Simulation summary

ReRb$_2$F$_6$ [P$\bar{3}$m1] / DFT (r2SCAN) / per-atom electron population of the occupied Rb(4p) states: 6.0 / band center ε_4p − E$_{VBM}$ of occupied Rb states: -9.99 eV / per-atom electron population of the occupied Re(5d) states: 4.4 / band center ε_5d − E$_{VBM}$ of occupied Re states: -3.44 eV / per-atom electron population of the occupied F(2p) states: 5.6 / band center ε_2p − E$_{VBM}$ of occupied F states: -4.99 eV
Pb4Sn3WO13 [R3m] / DFT (r2SCAN) / formation energy per atom: -1.8 eV atom⁻¹
Ga$_3$In$_2$Ag$_8$ [P2/m] / DFT (r2SCAN) / resistivity–mean free path product along the worst axis: 17.9 ×10⁻¹⁶ Ω m²
cubic ScNi$_2$ (100)/trigonal GaPO$_4$ (10$\bar{1}$2) interface, lattice match 3 / r2SCAN+rVV10 with HSE06 band edges (remark: this method failed a lab check: a barrier's change between two metals on one substrate) / n-SBH: 1.32 eV / p-SBH: 5.39 eV
Cr2TaS6 [C2/m] / r2SCAN+rVV10 / d$_{NN}$(Cr–S): 2.32 Å / d$_{NN}$(Ta–S): 2.42 Å
Ir$_2$CaP$_2$ [P3$_2$21] / a model fitted to full electron-phonon transport (PBEsol, on bands fitted to HSE06's, with spin-orbit coupling) (remark: not converged) / maximum p-type power factor (direction-averaged, from a model fitted to full matrix elements): 17 μW/(cm K²) / optimized power factor S²σ for electron doping (directional mean, model calibrated on full matrix elements): 12 μW/(cm K²)
orthorhombic Cu$_2$MgSiS$_4$ (010)/tetragonal InGaSb$_2$ (100) [zincblende (110)] interface / r2SCAN+rVV10 with HSE06 band edges / valence band step from InGaSb$_2$ to Cu$_2$MgSiS$_4$: -1.43 eV / conduction band step from InGaSb$_2$ to Cu$_2$MgSiS$_4$: 1.56 eV
Pt$_6$La$_5$ [Cmmm] / DFT (r2SCAN) / unscreened Drude plasma energy: 3.70 eV / unscreened plasma energy (minimum over polarisation directions): 3.31 eV / lowest plasmon energy: 11.14 eV / solar absorptivity of the opaque material: 49 % / daylight transmittance of a 10 nm film: 26 % / hyperbolic bandwidth: 0.00 eV
CaNiMoO$_6$ [P$\bar{1}$] / PET-OMat, harmonic, on a structure that the potential relaxed and DFT didn't / lowest Γ-point optical phonon frequency from a machine-learned potential (negative if imaginary): 11 1/cm / ML-potential frequency of the top Gamma-point phonon excluding the LO shift: 844 1/cm / phonon ω$_{min}$ over cell-doubling q (ML potential, < 0 if imaginary): 6 1/cm / most negative phonon frequency (MLIP, 0 if no imaginary modes): 0 1/cm / phonon ω$_{max}$ (MLIP): 869 1/cm / first moment of the normalised phonon DOS from a machine-learned potential: 355 1/cm
Ga$_4$Ir$_4$Ni$_5$ [I4/m] / DFT (r2SCAN) / unscreened plasma frequency: 2.87 eV / square root of the mean-square Fermi velocity: 2.54 ×10⁵ m/s / resistivity–mean free path product (ρλ): 17.9 ×10⁻¹⁶ Ω m² / minimum plasma frequency: 2.78 eV / max. plasma freq.: 3.03 eV / resistivity × MFP along the best axis: 13.9 ×10⁻¹⁶ Ω m²
AlZr$_2$Sc [P4/mmm] / SevenNet-l3i5 (machine-learned potential) / wavenumber of the lowest-lying optical phonon at the Brillouin zone centre (negative if imaginary): 122.2 1/cm
Y$_3$Si, (010)-oriented slab, ~14 Å thick / rev-vdW-DF2 / DOS within ~0.2 eV of E$_F$: 1.198 states/eV per atom